W2MoSi (#131)
functional: PET-OMAD-S (machine-learned potential)
bulk modulus: 263 GPa